At the r²SCAN level, the Mg-Zr-Pd compound MgZr₄Pd [P4/mmm] shows an electrons per atom (filled shells, Zr 4d) of 3.1, a band centre from the Fermi level (filled shells, Zr 4d) of -1.61 eV, an electrons per atom (filled shells, Pd 4d) of 9.2 and a band centre from the Fermi level (filled shells, Pd 4d) of -3.83 eV.
At the r²SCAN level, zinc beryllium sulfide (ZnBeS₂) [I4̄2d] (300 K) shows a median free path (heat carriers) of 250 nm, a median speed (heat carriers) of 3.5 km/s and a median lifetime (heat carriers) of 72 ps.